First-principles data

amorphous Ni50B33Mo17 / r²SCAN (remark: a learned potential made the glass) / harmonic vibrational heat capacity per unit mass at 500 K 0.468 J/g·K / harmonic vibrational heat capacity per unit mass at 600 K 0.479 J/g·K
SrCrPu2N4 (No. 63) / HSE06 / calculated electronic band gap 0.00 eV